{"compound": "Ba1 O8 P2 Pt1", "space_group": "C2/m", "method": "r2SCAN+rVV10", "V/N [Å3/atom]": 13.2}
{"compound": "Hf1 Ni1 Pt1 Zn1", "space_group": "F4̄3m", "system": "+2% biaxial strain in the (111) plane", "method": "PBEsol", "V/N [Å3/atom]": 15.2}
{"compound": "dichromium boride", "space_group": "I4/mcm", "system": "S(B), 1 in 8", "method": "PBEsol+DMFT", "maximum long-time d-shell magnetic moment in the paramagnetic phase [Bohr magnetons]": 0.251, "largest instantaneous d-electron local moment [Bohr magnetons]": 1.958}
{"compound": "C6 Hf2 Ta3 V1", "space_group": "C2/m", "system": "(100) facet, 9.4 Å film", "method": "r²SCAN", "mean nearest-neighbor separation [Å]": 2.136, "height difference between the highest and lowest nuclei in the film [Å]": 7.864, "minimum nearest-neighbour distance [Å]": 2.028}
{"compound": "ζ-Cu₁₀Sn₃", "space_group": "P6₃/m", "system": "(101̄0) facet", "method": "r²SCAN", "work function φ [eV]": 4.69}
{"compound": "ordered Rb₁.₅K₀.₅Te", "space_group": "P4̄m2", "method": "PET-MAD-S 1.6 (machine-learned potential)", "lowest optical-branch frequency at the BZ center (negative for an imaginary mode) [cm^-1]": 46.29}
{"compound": "Ir4 La9 O24 Rb1", "space_group": "I4/m", "method": "r²SCAN", "square root of the per-axis mean-square displacement (MSD) of Rb at 0 K [Å]": 0.055, "square root of the per-axis mean-square displacement (MSD) of La at 0 K [Å]": 0.035, "square root of the per-axis mean-square displacement (MSD) of Ir at 0 K [Å]": 0.027, "square root of the per-axis mean-square displacement (MSD) of O at 0 K [Å]": 0.060}
{"compound": "lanthanum niobate", "space_group": "I4₁/a", "system": "Cl(O), in the growth that favours it most", "method": "r2SCAN with HSE06 band edges", "remark": "further charges may be stable", "formation energy E_f of the defect with charge 0 for a Fermi level at the top of the valence band [eV]": 2.17}
{"compound": "Ga1 Ni1 V1", "space_group": "P6̄m2", "method": "MACE-MPA-0 (machine-learned potential)", "V/N [Å3/atom]": 12.7}
{"compound": "wurtzite Si₀.₅Ge₀.₅", "space_group": "P6₃mc", "system": "at 4 GPa", "method": "PBEsol", "V/N [Å3/atom]": 20.3}
{"compound": "Sc6Pd5Ga", "space_group": "Cmmm", "method": "r²SCAN", "orbital-resolved DOS at EF for Sc 3d (eV⁻¹ per Sc atom)": 0.68, "orbital-resolved DOS at EF for Pd 4d (eV⁻¹ per Pd atom)": 0.21, "orbital-resolved DOS at EF for Ga 4s (eV⁻¹ per Ga atom)": 0.035, "orbital-resolved DOS at EF for Ga 4p (eV⁻¹ per Ga atom)": 0.59}
{"compound": "ordered In₀.₅Al₀.₅As", "space_group": "R3m", "system": "In(Al), in the growth that favours it most", "method": "r2SCAN+rVV10 with HSE06 band edges", "remark": "Its formation energy is below zero at every Fermi level, so either the crystal takes up this defect in bulk, or a competing phase that would limit it isn't listed", "formation energy E_f of the defect with charge 0 for a Fermi level at the top of the valence band [eV]": -0.12}
{"compound": "ordered Ge₁.₅Si₁.₅C", "space_group": "Cm", "method": "PET-OMat-S (machine-learned potential)", "lowest optical-branch frequency at the BZ center (negative for an imaginary mode) [cm^-1]": 95.54}
{"compound": "Al1 In1 O4 Zn1", "space_group": "Cmcm", "method": "r2SCAN shifted to the HSE06 gap", "n∞": 1.84, "electronic contribution to the dielectric constant": 3.39, "RI at 589 nm": 1.87, "optical birefringence (λ → ∞)": 0.031, "589 nm birefringence": 0.028, "Abbe number": 37}
{"compound": "Ag1 Ca1 Cu1 Si2", "space_group": "I4̄m2", "method": "r²SCAN", "unit cell dimension a [Å]": 4.148, "c-axis length [Å]": 10.22, "density [g/cm3]": 5.054, "mean nearest-neighbor separation [Å]": 2.557, "shortest Ca–neighbor distance in the first coordination shell [Å]": 3.153, "maximum first-shell Ca–neighbour separation r_max [Å]": 3.291}
{"compound": "Rh2Al5", "space_group": "P63/mmc", "system": "dilute Au solute", "method": "r²SCAN", "remark": "it replaces Rh", "solution energy at the solubility limit [eV]": 0.84, "misfit volume ΔV [Å³ per solute atom]": 5.2}